DFT results

With r²SCAN, we obtain for SnTiZr in P-62m a volume of the unit cell (9 atoms) of 187.9 Å³.
Calculations on AlAgSiTe4 in I-4 with r²SCAN yield a volume of the unit cell (14 atoms) of 449.3 Å³ and a volume per atom of 32.09 Å³.
Calculations on MoCrV10 in C2/m with GGA-PBEsol (remark: doubtful: it relaxed to a cell whose proportions differ from the given one's by over 8%) yield a volume of the unit cell of 311.1 Å³ and a number of atoms in the cell of 24.
With LDA, we obtain for Cd5OSe4 in I-4m2 a volume of the unit cell (20 atoms) of 487.9 Å³ and a volume per atom of 24.40 Å³.
Calculations on TaNbN2 in I-4 with r²SCAN yield a volume of the unit cell of 342.1 Å³ and a number of formula units Z of 8.
Calculations on AgPt7 in Fm-3m with r²SCAN yield a volume of the unit cell of 493.4 Å³ and a number of atoms in the cell of 32.
With PET-MAD-S 1.6 (machine-learned potential), we obtain for Pb5Sc4Ge3 in Cm a volume of the unit cell of 559.3 Å³ and a number of formula units Z of 2.
Calculations on M-YTaO4 in C2/c with r²SCAN yield a volume of the unit cell of 294.2 Å³ and a number of atoms in the cell of 24.
Calculations on IrTcTaSc in Pmma with r²SCAN yield a volume of the unit cell of 130.1 Å³ and a number of formula units Z of 2.
With rev-vdW-DF2, we obtain for Pd2Cd in R-3m a volume of the unit cell (hexagonal axes, Z = 3) of 147.1 Å³ and a volume per atom of 16.34 Å³.
Calculations on AgHf in P2_1/m with GGA-PBEsol (remark: doubtful: it relaxed to a cell whose proportions differ from the given one's by over 8%) yield a volume of the unit cell of 76.42 Å³ and a number of atoms in the cell of 4.
With PET-OMat-S (machine-learned potential), we obtain for SnPb7Te8 in Fm-3m a volume of the unit cell of 2251 Å³ and a number of formula units Z of 4.
Calculations on C9H11Cl3N2O3 in P-1 with r2SCAN+rVV10 yield a volume of the unit cell of 607.6 Å³ and a number of atoms in the cell of 56.
Calculations on Rh2SiSe5 in P-1 with r2SCAN+rVV10 yield a volume of the unit cell (Z = 4) of 652.8 Å³ and a volume per atom of 20.40 Å³.
Calculations on ZnWNb6 in I4/mmm with SG4 yield a volume of the unit cell of 270.8 Å³ and a number of atoms in the cell of 16.
With r²SCAN, we obtain for V7C3 in Pnma a volume of the unit cell of 411.2 Å³ and a number of atoms in the cell of 40.